Simulation summary

PdTe0.25Bi0.75 (space group P63/mmc), random alloy by DFT-r2SCAN -> mixing energy -6.2 meV/atom, regular-solution coefficient of the mixing energy -0.066 eV per shared site, calculated density 10.94 g cm⁻³, deviation from Vegard's law, (V − V_Vegard)/V_Vegard 0.0 %
Sc2.25Zr0.75Fe2Si3 (space group Cmcm), statistically disordered mixed crystal by DFT-r2SCAN -> mixing energy 13.7 meV/atom, regular-solution coefficient of the mixing energy 0.194 eV per shared site, net spin magnetic moment per atom 0.00 Bohr magnetons per atom, calculated density 4.75 g cm⁻³, deviation from Vegard's law, (V − V_Vegard)/V_Vegard -0.2 %